BiPS4 [Ibca, orthorhombic] | r2SCAN+rVV10 | average Bader volume of Bi 21.9 Å3 | average Bader volume of P 10.3 Å3 | average Bader volume of S 27.7 Å3